According to r²SCAN, Zn5Ga3 (Cmmm, no. 65) has a Fermi-level DOS projected onto Zn 3d orbitals (per eV per Zn atom) of 0.010, a Fermi-level DOS projected onto Ga 4s orbitals (per eV per Ga atom) of 0.093 and a Fermi-level DOS projected onto Ga 4p orbitals (per eV per Ga atom) of 0.32.

According to r²SCAN, PdPtCu4 (F-43m) has a Fermi-level DOS projected onto Pd 4d orbitals (per eV per Pd atom) of 0.29, a Fermi-level DOS projected onto Pt 5d orbitals (per eV per Pt atom) of 0.34 and a Fermi-level DOS projected onto Cu 3d orbitals (per eV per Cu atom) of 0.095.

At the r²SCAN+rVV10 level, HI2 (C2/m) shows a Fermi-level DOS projected onto H 1s orbitals (per eV per H atom) of 0.00 and a Fermi-level DOS projected onto I 5p orbitals (per eV per I atom) of 0.25.

According to r²SCAN+rVV10, Ta2RhTe6 (C2/m, no. 12) has a Fermi-level DOS projected onto Rh 4d orbitals (per eV per Rh atom) of 0.31, a Fermi-level DOS projected onto Ta 5d orbitals (per eV per Ta atom) of 0.76, a Fermi-level DOS projected onto Te 5s orbitals (per eV per Te atom) of 0.014 and a Fermi-level DOS projected onto Te 5p orbitals (per eV per Te atom) of 0.31.

At the r²SCAN level, TiVAl6 (P4/mmm, no. 123) shows a Fermi-level DOS projected onto Ti 3d orbitals (per eV per Ti atom) of 0.80, a Fermi-level DOS projected onto V 3d orbitals (per eV per V atom) of 1.23 and a Fermi-level DOS projected onto Al 3p orbitals (per eV per Al atom) of 0.15.

At the r²SCAN level, Ca3Mg3Zn (P21/m) shows a Fermi-level DOS projected onto Ca 3d orbitals (per eV per Ca atom) of 0.62 and a Fermi-level DOS projected onto Zn 3d orbitals (per eV per Zn atom) of 0.004.

At the r²SCAN level, Pd8Ag2Bi (C2/m, no. 12) shows a Fermi-level DOS projected onto Pd 4d orbitals (per eV per Pd atom) of 0.43, a Fermi-level DOS projected onto Ag 4d orbitals (per eV per Ag atom) of 0.057, a Fermi-level DOS projected onto Bi 6s orbitals (per eV per Bi atom) of 0.088 and a Fermi-level DOS projected onto Bi 6p orbitals (per eV per Bi atom) of 0.38.

According to r²SCAN, Ag5Al (Cm) has a Fermi-level DOS projected onto Ag 4d orbitals (per eV per Ag atom) of 0.043 and a Fermi-level DOS projected onto Al 3p orbitals (per eV per Al atom) of 0.49.

According to r²SCAN, La2Rh5C3 (P4/mbm, no. 127) has a Fermi-level DOS projected onto La 5d orbitals (per eV per La atom) of 0.37, a Fermi-level DOS projected onto La 4f orbitals (per eV per La atom) of 0.049, a Fermi-level DOS projected onto Rh 4d orbitals (per eV per Rh atom) of 0.76 and a Fermi-level DOS projected onto C 2p orbitals (per eV per C atom) of 0.19.

At the r²SCAN level, Sr2Pt6BAs (I4mm) shows a Fermi-level DOS projected onto Sr 4d orbitals (per eV per Sr atom) of 0.12, a Fermi-level DOS projected onto Pt 5d orbitals (per eV per Pt atom) of 0.11, a Fermi-level DOS projected onto B 2p orbitals (per eV per B atom) of 0.075, a Fermi-level DOS projected onto As 4s orbitals (per eV per As atom) of 0.031 and a Fermi-level DOS projected onto As 4p orbitals (per eV per As atom) of 0.19.

At the r²SCAN+rVV10 level, La5PdTe4 (I4/mmm, no. 139) shows a Fermi-level DOS projected onto La 5d orbitals (per eV per La atom) of 1.05, a Fermi-level DOS projected onto La 4f orbitals (per eV per La atom) of 0.14, a Fermi-level DOS projected onto Pd 4d orbitals (per eV per Pd atom) of 0.18, a Fermi-level DOS projected onto Te 5s orbitals (per eV per Te atom) of 0.003 and a Fermi-level DOS projected onto Te 5p orbitals (per eV per Te atom) of 0.055.

According to r²SCAN, Zr5Si2As2 (Cmce) has a Fermi-level DOS projected onto Zr 4d orbitals (per eV per Zr atom) of 0.47, a Fermi-level DOS projected onto Si 3p orbitals (per eV per Si atom) of 0.063, a Fermi-level DOS projected onto As 4s orbitals (per eV per As atom) of 0.004 and a Fermi-level DOS projected onto As 4p orbitals (per eV per As atom) of 0.062.

According to r²SCAN, Mg3Pd3Au2 (Pmmm, no. 47) has a Fermi-level DOS projected onto Pd 4d orbitals (per eV per Pd atom) of 0.12 and a Fermi-level DOS projected onto Au 5d orbitals (per eV per Au atom) of 0.043.

According to r²SCAN, LaAu8Al4 (I4/mmm, no. 139) has a Fermi-level DOS projected onto La 5d orbitals (per eV per La atom) of 0.84, a Fermi-level DOS projected onto La 4f orbitals (per eV per La atom) of 0.070, a Fermi-level DOS projected onto Au 5d orbitals (per eV per Au atom) of 0.11 and a Fermi-level DOS projected onto Al 3p orbitals (per eV per Al atom) of 0.36.

According to r²SCAN, Zr3TiGa2 (Cmmm, no. 65) has a Fermi-level DOS projected onto Zr 4d orbitals (per eV per Zr atom) of 0.76, a Fermi-level DOS projected onto Ti 3d orbitals (per eV per Ti atom) of 0.70, a Fermi-level DOS projected onto Ga 4s orbitals (per eV per Ga atom) of 0.013 and a Fermi-level DOS projected onto Ga 4p orbitals (per eV per Ga atom) of 0.27.

According to r²SCAN, TaPd4Pt (C2/m) has a Fermi-level DOS projected onto Ta 5d orbitals (per eV per Ta atom) of 1.13, a Fermi-level DOS projected onto Pd 4d orbitals (per eV per Pd atom) of 0.40 and a Fermi-level DOS projected onto Pt 5d orbitals (per eV per Pt atom) of 0.68.

At the r²SCAN level, MgAg4Au (C2/m, no. 12) shows a Fermi-level DOS projected onto Ag 4d orbitals (per eV per Ag atom) of 0.039 and a Fermi-level DOS projected onto Au 5d orbitals (per eV per Au atom) of 0.064.

According to r²SCAN, Mg2Pt3Cu2 (Cmmm) has a Fermi-level DOS projected onto Pt 5d orbitals (per eV per Pt atom) of 0.28 and a Fermi-level DOS projected onto Cu 3d orbitals (per eV per Cu atom) of 0.14.

At the r²SCAN level, MgCo2NiC (P4/mmm, no. 123) shows a Fermi-level DOS projected onto Co 3d orbitals (per eV per Co atom) of 0.31, a Fermi-level DOS projected onto Ni 3d orbitals (per eV per Ni atom) of 0.11 and a Fermi-level DOS projected onto C 2p orbitals (per eV per C atom) of 0.028.

At the r²SCAN level, Zr2VS4 (C2/m) shows a Fermi-level DOS projected onto Zr 4d orbitals (per eV per Zr atom) of 0.76, a Fermi-level DOS projected onto V 3d orbitals (per eV per V atom) of 0.46 and a Fermi-level DOS projected onto S 3p orbitals (per eV per S atom) of 0.084.

According to r²SCAN, Mg4ZrAu5 (P4/mmm, no. 123) has a Fermi-level DOS projected onto Zr 4d orbitals (per eV per Zr atom) of 0.96 and a Fermi-level DOS projected onto Au 5d orbitals (per eV per Au atom) of 0.059.

According to r²SCAN, Ti8Nb2Rh (C2/m) has a Fermi-level DOS projected onto Ti 3d orbitals (per eV per Ti atom) of 0.99, a Fermi-level DOS projected onto Nb 4d orbitals (per eV per Nb atom) of 0.69 and a Fermi-level DOS projected onto Rh 4d orbitals (per eV per Rh atom) of 0.19.

According to r²SCAN, Ba2TlIn (Amm2) has a Fermi-level DOS projected onto Ba 5d orbitals (per eV per Ba atom) of 0.24, a Fermi-level DOS projected onto Tl 6s orbitals (per eV per Tl atom) of 0.032, a Fermi-level DOS projected onto Tl 6p orbitals (per eV per Tl atom) of 0.20, a Fermi-level DOS projected onto In 5s orbitals (per eV per In atom) of 0.032 and a Fermi-level DOS projected onto In 5p orbitals (per eV per In atom) of 0.22.

At the r²SCAN level, Zn2Ga2Sn (I4/mmm) shows a Fermi-level DOS projected onto Zn 3d orbitals (per eV per Zn atom) of 0.013, a Fermi-level DOS projected onto Ga 4s orbitals (per eV per Ga atom) of 0.10, a Fermi-level DOS projected onto Ga 4p orbitals (per eV per Ga atom) of 0.32, a Fermi-level DOS projected onto Sn 5s orbitals (per eV per Sn atom) of 0.089 and a Fermi-level DOS projected onto Sn 5p orbitals (per eV per Sn atom) of 0.52.

At the r²SCAN level, Ca2PtGe (Amm2, no. 38) shows a Fermi-level DOS projected onto Ca 3d orbitals (per eV per Ca atom) of 0.36, a Fermi-level DOS projected onto Pt 5d orbitals (per eV per Pt atom) of 0.31, a Fermi-level DOS projected onto Ge 4s orbitals (per eV per Ge atom) of 0.008 and a Fermi-level DOS projected onto Ge 4p orbitals (per eV per Ge atom) of 0.74.

At the r²SCAN level, Ti2Ni3Zn (P-3m1, no. 164) shows a Fermi-level DOS projected onto Ti 3d orbitals (per eV per Ti atom) of 1.02, a Fermi-level DOS projected onto Ni 3d orbitals (per eV per Ni atom) of 0.57 and a Fermi-level DOS projected onto Zn 3d orbitals (per eV per Zn atom) of 0.011.

According to r²SCAN, LaCu4In8 (I4/mmm, no. 139) has a Fermi-level DOS projected onto La 5d orbitals (per eV per La atom) of 0.56, a Fermi-level DOS projected onto La 4f orbitals (per eV per La atom) of 0.20, a Fermi-level DOS projected onto Cu 3d orbitals (per eV per Cu atom) of 0.091, a Fermi-level DOS projected onto In 5s orbitals (per eV per In atom) of 0.12 and a Fermi-level DOS projected onto In 5p orbitals (per eV per In atom) of 0.22.

According to r²SCAN, YHfNi2P2 (P63/mmc, no. 194) has a Fermi-level DOS projected onto Y 4d orbitals (per eV per Y atom) of 0.76, a Fermi-level DOS projected onto Hf 5d orbitals (per eV per Hf atom) of 0.54, a Fermi-level DOS projected onto Ni 3d orbitals (per eV per Ni atom) of 0.29 and a Fermi-level DOS projected onto P 3p orbitals (per eV per P atom) of 0.093.

According to r²SCAN, Ca2Cu2As3 (Cmcm, no. 63) has a Fermi-level DOS projected onto Ca 3d orbitals (per eV per Ca atom) of 0.15, a Fermi-level DOS projected onto Cu 3d orbitals (per eV per Cu atom) of 0.19, a Fermi-level DOS projected onto As 4s orbitals (per eV per As atom) of 0.015 and a Fermi-level DOS projected onto As 4p orbitals (per eV per As atom) of 0.46.

According to r²SCAN, Ba2AuZn4Ge3 (P-4m2, no. 115) has a Fermi-level DOS projected onto Ba 5d orbitals (per eV per Ba atom) of 0.51, a Fermi-level DOS projected onto Au 5d orbitals (per eV per Au atom) of 0.060, a Fermi-level DOS projected onto Zn 3d orbitals (per eV per Zn atom) of 0.010, a Fermi-level DOS projected onto Ge 4s orbitals (per eV per Ge atom) of 0.017 and a Fermi-level DOS projected onto Ge 4p orbitals (per eV per Ge atom) of 0.38.

At the r²SCAN level, Pd7CuAg4 (P-3m1) shows a Fermi-level DOS projected onto Pd 4d orbitals (per eV per Pd atom) of 1.02, a Fermi-level DOS projected onto Cu 3d orbitals (per eV per Cu atom) of 0.13 and a Fermi-level DOS projected onto Ag 4d orbitals (per eV per Ag atom) of 0.059.

At the r²SCAN level, LaZnIn3 (I-4m2, no. 119) shows a Fermi-level DOS projected onto La 5d orbitals (per eV per La atom) of 0.46, a Fermi-level DOS projected onto La 4f orbitals (per eV per La atom) of 0.15, a Fermi-level DOS projected onto Zn 3d orbitals (per eV per Zn atom) of 0.006, a Fermi-level DOS projected onto In 5s orbitals (per eV per In atom) of 0.038 and a Fermi-level DOS projected onto In 5p orbitals (per eV per In atom) of 0.16.